1. ordered Cd0.2Zn0.8Te0.8Se0.2 (space group Imm2, no. 44): r2SCAN+rVV10 pressure shift rate of the highest-frequency vibrational mode 7.1 cm-1/GPa, Grüneisen parameter of the highest-frequency mode 1.73, minimum Grüneisen coefficient of vibrational modes with wavenumbers of at least 50 cm-1 -1.4, elastic bulk modulus 53 GPa
2. RuFeSc (space group Imma, no. 74): r²SCAN electric field gradient Vzz at Sc 0.22 ×10²¹ V/m², quadrupole asymmetry parameter for scandium 0.83, size of the Sc NMR quadrupolar coupling CQ 1.16 MHz, highest nuclear quadrupole resonance frequency of scandium 0.230 MHz, electric field gradient Vzz at Fe -4.53 ×10²¹ V/m², quadrupole asymmetry parameter for iron 0.07
3. VRbCsS3 (space group C2/m, no. 12): r2SCAN+rVV10 nearest-neighbour bond length d(V–S) 2.14 Å, nearest-neighbour bond length d(Rb–S) 3.31 Å, nearest-neighbour bond length d(Cs–S) 3.47 Å
4. ordered In0.8Ga0.2P0.2As0.8 (space group R3m, no. 160), (0001) plane strained biaxially by +4.5%: r²SCAN theoretical smallest direct gap 0.274 eV
5. CuCaP (space group P6_3/mmc, no. 194), n-type conduction: HSE06 + spin-orbit coupling absolute Seebeck coefficient S(T = 300 K) at doping level N = 1e+18 cm⁻³ -618 uV/K, absolute Seebeck coefficient S(T = 300 K) at doping level N = 1e+19 cm⁻³ -421 uV/K, absolute Seebeck coefficient S(T = 300 K) at doping level N = 1e+20 cm⁻³ -231 uV/K, absolute Seebeck coefficient S(T = 300 K) at doping level N = 1e+21 cm⁻³ -78 uV/K
6. IrCu3 (space group R-3m): r²SCAN lightness (L*) 85, redness (a*) 0.00, CIELAB b* 5, C*ab 5
7. NbCsNa2O4 (space group I-42m, no. 121): DD-RSH-CAM theoretical smallest direct gap 7.601 eV
8. InCd2CuSe4(010) (space group Cm, no. 8), thickness t = 4.2 Å: r²SCAN mean nearest-neighbour distance 2.456 Å, slab thickness d between the centres of the outermost atoms 2.749 Å, smallest interatomic separation 2.334 Å
9. BeMgSe2 (space group Cm, no. 8): r²SCAN (remark: without LO-TO splitting) maximum zone-center phonon frequency (no LO-TO splitting) 501 cm-1
10. Ta2Zn3O8 (space group C2/c, no. 15), at 300 kelvin: r²SCAN κ_lat (a axis) 6.3 W m-1 K-1, κ_lat (b axis) 5.4 W m-1 K-1, κL along c 5.6 W m-1 K-1
11. Ca6N3ClF2 (space group P-3m1), (0001) surface: r²SCAN surface energy per unit area 0.68 J/m²
12. Co8MnTi2Hf (space group R3m, no. 160): r²SCAN resistivity × MFP, worst axis 17.4 ×10⁻¹⁶ Ω m², transport spin polarisation 16 %